Computed values

Formula; Symmetry; Method; Result
RbV5Te8; C2/m; r²SCAN+rVV10; "electric field gradient Vzz at Rb 3.64 ×10²¹ V/m²; rubidium electric field gradient (EFG) asymmetry parameter 0.17; Rb NQCC (absolute value) 11.8 MHz; highest Rb NQR frequency 5.91 MHz"
KSrBe2(BO3)2F; P63/m; r2SCAN; "electric field gradient Vzz at B 2.62 ×10²¹ V/m²; boron electric field gradient (EFG) asymmetry parameter 0.00; B NQCC (absolute value) 2.58 MHz; highest B NQR frequency 1.29 MHz; electric field gradient Vzz at O 6.52 ×10²¹ V/m²; oxygen electric field gradient (EFG) asymmetry parameter 0.98"
MgZrZn; I4mm; r2SCAN; "electric field gradient Vzz at Mg -0.69 ×10²¹ V/m²; magnesium electric field gradient (EFG) asymmetry parameter 0.00; Mg NQCC (absolute value) 3.31 MHz; highest Mg NQR frequency 0.993 MHz; electric field gradient Vzz at Zr 1.99 ×10²¹ V/m²; zirconium electric field gradient (EFG) asymmetry parameter 0.00"
FeCo4Ni4; I4/mmm; r2SCAN; "electric field gradient Vzz at Ni 0.76 ×10²¹ V/m²; nickel electric field gradient (EFG) asymmetry parameter 0.50; Ni NQCC (absolute value) 2.98 MHz; highest Ni NQR frequency 1.55 MHz"
double perovskite Sr2SmNbO6; -; r2SCAN; "electric field gradient Vzz at Sr -4.99 ×10²¹ V/m²; strontium electric field gradient (EFG) asymmetry parameter 0.11; Sr NQCC (absolute value) 36.8 MHz; highest Sr NQR frequency 6.12 MHz; electric field gradient Vzz at Nb 1.71 ×10²¹ V/m²; niobium electric field gradient (EFG) asymmetry parameter 0.75"
Y5RuRh2; Pbam; r2SCAN; "electric field gradient Vzz at Ru -10.1 ×10²¹ V/m²; ruthenium electric field gradient (EFG) asymmetry parameter 0.37; Ru NQCC (absolute value) 113 MHz; highest Ru NQR frequency 33.0 MHz; electric field gradient Vzz at Rh -3.81 ×10²¹ V/m²; rhodium electric field gradient (EFG) asymmetry parameter 0.17"
Co8N; Fm-3m; r2SCAN; electric field gradient Vzz at N 0.00 ×10²¹ V/m²
Ba3Ca2Ag3; Cmcm; r2SCAN; "electric field gradient Vzz at Ca 0.81 ×10²¹ V/m²; calcium electric field gradient (EFG) asymmetry parameter 0.11; Ca NQCC (absolute value) 0.803 MHz; highest Ca NQR frequency 0.172 MHz"